DFT results

AM05 run on intermetallic CoIn2 (space group Fm-3m) finished: cell volume V (12 atoms) = 227.9 Å³
HSE06 run on K2AgSb (potassium silver antimonide) (space group Cmcm) finished: cell volume = 559.8 Å³, number of formula units Z = 4, volume per atom = 34.99 Å³
WC run on LiAgC2 (lithium silver carbide) (space group P-6m2) finished: cell volume = 63.87 Å³, number of formula units Z = 1
r2SCAN+rVV10 run on intermetallic ThScTl5In (space group Immm) finished: unit cell volume = 412.6 Å³, number of formula units Z = 2, volume per atom = 25.79 Å³
LDA run on Li2NbBiO6 (lithium niobium bismuth oxide) (space group R3) finished: unit-cell volume (hexagonal axes, 30 atoms) = 338.0 Å³
PET-MAD-S 1.6 (machine-learned potential) run on intermetallic CaMgAu2In2 (space group P-3m1) finished: unit cell volume (Z = 1) = 133.2 Å³, volume per atom = 22.20 Å³
optB88-vdW run on In4P2NSb (space group P3m1) finished: unit cell volume = 206.0 Å³, number of formula units Z = 1
rev-vdW-DF2 run on HfSnS3Se (space group P3m1) finished: unit-cell volume = 139.1 Å³, number of atoms in the cell = 6
PET-OMat-S+D3(BJ) (machine-learned potential) run on SnZnSe2 (tin zinc selenide) (space group R3m) finished: volume of the conventional unit cell (hexagonal axes) = 322.3 Å³, number of formula units Z = 3
r2SCAN run on NaAc2PtO6 (sodium actinium platinum oxide) (space group P21/c) finished: unit cell volume = 280.2 Å³, number of atoms in the cell = 20, volume per atom = 14.01 Å³
PBEsol run on La4Cu4AsP3 (space group Imm2) finished: unit cell volume = 472.1 Å³, number of formula units Z = 2
MACE-MPA-0 (machine-learned potential) run on intermetallic PtPd5 (space group C2/m) finished: volume of the unit cell (Z = 2) = 185.4 Å³
PET-OMat-S (machine-learned potential) run on intermetallic TiTa3Ru4 (space group Cmmm) finished: cell volume = 249.8 Å³, number of formula units Z = 2, volume per atom = 15.62 Å³
LDA run on Pb2SSe (space group P-4m2) finished: unit cell volume = 140.5 Å³, number of formula units Z = 1
PBE run on CuInSSe (space group R3m) finished: conventional cell volume (hexagonal axes, Z = 3) = 281.0 Å³
r2SCAN run on InZrCu4 (space group F-43m) finished: volume of the conventional unit cell (Z = 4) = 349.2 Å³, volume per atom = 14.55 Å³
LDA run on Si6CSn4Ge (space group P1) finished: conventional cell volume = 257.6 Å³, number of formula units Z = 1
SCAN run on Fe7InN2 (iron indium nitride) (space group P4/mmm) (remark: doubtful) finished: volume of the unit cell (Z = 1) = 113.8 Å³, volume per atom = 11.38 Å³
r2SCAN run on Sr2HfO4 (strontium hafnium oxide) (space group P21/c) finished: cell volume (14 atoms) = 213.1 Å³
r2SCAN+SOC run on intermetallic Zr2Mo3Al (space group R-3m) finished: cell volume V (hexagonal axes) = 322.6 Å³, number of formula units Z = 3, volume per atom = 17.92 Å³
r2SCAN run on CuInAl3GaO8 (space group R3m) finished: unit cell volume (hexagonal axes) = 425.4 Å³, number of formula units Z = 3
PBEsol run on VGe2Sb (space group R3m) finished: conventional cell volume (hexagonal axes) = 229.8 Å³, number of atoms in the cell = 12, volume per atom = 19.15 Å³
MACE-MPA-0 (machine-learned potential) run on lithium cyanamide (space group R-3m) finished: unit-cell volume (hexagonal axes, 15 atoms) = 167.4 Å³
r2SCAN+rVV10 run on germanium telluride (space group P3m1) finished: cell volume = 61.38 Å³, number of atoms in the cell = 2